DFT results

We ran HSE on NaAcTi2O6 (Amm2) and found that its calculated Eg is 3.62 eV.
When thallium(I) hexafluoroantimonate (Fm-3m) is calculated with r²SCAN, the magnetization M is 0.00 μB per atom.
When Sc2InYN4 (R-3m) is calculated with GGA-PBEsol, the VRH shear modulus G is 120.0 GPa, the Hill-averaged Young's modulus is 297.7 GPa, the elastic stiffness constant C11 is 370.8 GPa, the elastic stiffness constant C12 is 109.0 GPa and the elastic stiffness constant C13 is 98.62 GPa.
We ran r²SCAN+rVV10 on CaSiH6 (F-43m) and found that its ΔEf is -0.23 eV per atom.
We ran r²SCAN+D4 on AlSO2Cl3 (P-1) and found that its magnetization M is 0.00 μB per atom.
When Ti3Nb2Tc (Cmmm) is calculated with r²SCAN, the calculated Eg is 0.00 eV.
Experimentally, Al (Fm-3m) has a resistivity of 2.65 μΩ cm (fcc, 300 K). When aluminium is calculated with r²SCAN, the electrical resistivity at 300 K is 2.1 μΩ·cm.
As measured, SrSiO3 (monoclinic, C2/c) has a density of 3.65 g/cm³. We ran r²SCAN on strontium metasilicate (I-4) and found that its crystal density is 3.60 g/cm3 and its cohesive energy is 6.09 eV per atom.
Experimentally, Bi2Te3 (R-3m) has a smallest direct gap of 0.18 eV. When dibismuth tritelluride (C2/m) is calculated with HSE, the calculated lowest direct bandgap is 1.17 eV.
We ran HSE on RbBrCl (I4/mmm) and found that its calculated lowest direct bandgap is 3.32 eV.
When SrAu2 (Imma) (no spin) is calculated with GGA-PBE, the crystal density is 10.47 g/cm3, the cohesive energy is 3.31 eV per atom and the N(EF) is 0.30 per eV per atom.
We ran r²SCAN on InHfNbN4 (Ima2) and found that its static dielectric constant κ is 44.3.
When hexagonal palladium monotelluride is calculated with GGA-PBE, the N(E) within ~0.2 eV of EF is 0.506 states/eV per atom and the avg. Fermi velocity vF is 5.747 10⁵ m/s.
As measured, Gd2O3 (C2/m) has a density of 8220 kg/m³, or 8.22 g/cm³ (monoclinic). When monoclinic gadolinium sesquioxide is calculated with r²SCAN, the crystal density is 8.32 g/cm3, the energy above the convex hull of competing phases is 21 meV atom⁻¹ and the cohesive energy is 7.01 eV per atom.
When Ra2BaUO6 (P21/c) is calculated with HSE, the calculated Eg is 4.02 eV.
We ran r²SCAN on Hf2TiC3 (P-3m1) and found that its average volume per atom is 11.7 Å3/atom.